Calculated properties

Hf2NiGe2 (C2/m, No. 12); r2SCAN; elastic stiffness constant C46: 3.1 GPa
Ta2Se9 (P-1, No. 2); r²SCAN+rVV10; elastic stiffness constant C44: 18.2 GPa; elastic stiffness constant C55: 14.1 GPa; elastic stiffness constant C66: 14.4 GPa; elastic stiffness constant C14: 4.7 GPa; elastic stiffness constant C15: 10.3 GPa; elastic stiffness constant C16: 8.1 GPa
Sc2HfCu3 (Cmmm, No. 65); r2SCAN; elastic stiffness constant C44: 56.3 GPa; elastic stiffness constant C55: 55.1 GPa; elastic stiffness constant C66: 33.7 GPa
Pd13Se2 (P-1); r2SCAN; elastic stiffness constant C45: 4.2 GPa; elastic stiffness constant C46: -0.7 GPa; elastic stiffness constant C56: -7.0 GPa
C6H16N2O7P2Zn (P-1); r²SCAN+rVV10; elastic stiffness constant C44: 11.4 GPa; elastic stiffness constant C55: 22.2 GPa; elastic stiffness constant C66: 31.7 GPa; elastic stiffness constant C14: 11.1 GPa; elastic stiffness constant C15: -16.9 GPa; elastic stiffness constant C16: -27.2 GPa
NiCu3 (P2/m, No. 10); r2SCAN (remark: elastically unstable); elastic stiffness constant C46: -63.2 GPa
layered perovskite praseodymium titanate; r2SCAN; elastic stiffness constant C11: 311 GPa; elastic stiffness constant C12: 149 GPa; elastic stiffness constant C13: 111 GPa; elastic stiffness constant C22: 267 GPa; elastic stiffness constant C23: 80.5 GPa; elastic stiffness constant C33: 198 GPa
Hf2PdH2 (I4/mmm, No. 139); r2SCAN; elastic stiffness constant C11: 178 GPa; elastic stiffness constant C12: 123 GPa; elastic stiffness constant C13: 152 GPa; elastic stiffness constant C33: 202 GPa; elastic stiffness constant C44: 60.5 GPa; elastic stiffness constant C66: 24.0 GPa